DFT results

## FePt3 in P63/mmc, hexagonal
r2SCAN results
reflectance at 450 nm: 65 %
reflectance at 550 nm: 68 %
reflectance at 633 nm: 68 %
reflectance at 650 nm: 68 %

## SnNbSe2 in P63/mmc, hexagonal
r2SCAN results
bulk modulus K: 66 GPa

## CrZrO4 in P2/c, monoclinic, evaluated at temperature T = 300 K
r2SCAN+U results
frequency at 50% cumulative lattice thermal conductivity: 96 cm-1
frequency at 90% cumulative lattice thermal conductivity: 298 cm-1

## ScTa4C4 in I4/m, tetragonal
r2SCAN with the coupling to phonons results
r2SCAN Sommerfeld coefficient: 4.24 mJ/(mol K²)

## NaIn3P2Te2 in P-4m2, tetragonal
GAM results
lowest ω_opt(Γ) (< 0 if imaginary): 25.28 cm-1

## Sr2Pd5Ge4 in Cmce, orthorhombic
r2SCAN results
worst-axis resistivity scaling figure of merit ρ_0 × λ: 41.4 ×10⁻¹⁶ Ω m²

## Y2GeSi2 in Immm, orthorhombic
r2SCAN results
elastic constant C11: 137 GPa
elastic constant C12: 41.2 GPa
elastic constant C13: 62.9 GPa
elastic constant C22: 127 GPa
elastic constant C23: 47.5 GPa
elastic constant C33: 194 GPa

## C4H6FKN2O6S in P-1, triclinic, positive charge carriers (holes)
HSE06 with spin–orbit coupling results
remark: The holes are so heavy that they may hop rather than move in bands, which the calculation assumes
maximum power factor divided by relaxation time at room temperature: 3.2 ×10¹⁰ W/(m K² s)
maximum power factor divided by relaxation time at 900 K: 1.8 ×10¹⁰ W/(m K² s)